## Ge2H2Cl4 (space group No. 14), lattice fixed to that of Si2H2Cl4
HISS+SOC results
calculated lowest direct bandgap: 6.040 eV

## Ba3GaN3 (space group No. 176)
HSE06 results
calculated bandgap energy: 1.17 eV

## MgMn2F6 (space group No. 148), (0001) facet, 15.2 Å thick film
r2SCAN results
remark: doubtful: the cell's symmetry or starting geometry may have kept it from a lower structure
γ_surf: 0.44 J m-2

## AgPS3 (space group No. 12)
r2SCAN + spin-orbit coupling results
intrinsic electrical conductivity divided by the relaxation time at 900 K: 0.00079 ×10¹⁸ per Ω m s

## rock salt TaC (space group No. 225), isolated Cr solute atom
r2SCAN results
remark: it replaces Ta
enthalpy of solution at saturation: 0.18 eV
ΔV: -2.6 Å³ per solute atom
solute magnetic moment: 2.2 Bohr magnetons

## Ag2CdSnS4 (space group No. 31)
r2SCAN and r2SCAN+rVV10 results
high-frequency dielectric constant ε∞: 6.60
ionic dielectric constant: 2.75
refractive index: 2.57
refractive index anisotropy (Δn): 0.088
below-bandgap Fresnel reflectance: 0.193
high-frequency polarizability α∞: 30.1 Å³ per formula unit

## C14H17FN2O2S (space group P21)
r2SCAN+rVV10 shifted to the HSE06 gap results
threshold energy for direct absorption of 1 per micrometer: 4.32 eV
calculated absorption onset relative to the band gap: 0.07 eV
threshold energy for direct absorption of 10 per micrometer: 4.41 eV
linear absorption coefficient (direct transitions, 589 nm): 0.00 per μm
ideal PCE at 0.5 μm absorber thickness (direct transitions only): 0.0 %

## Pd7Pt4Cu (space group No. 164)
r2SCAN results
resistivity × MFP, worst axis: 11.5 ×10⁻¹⁶ Ω m²
spin polarization of the current: 6 %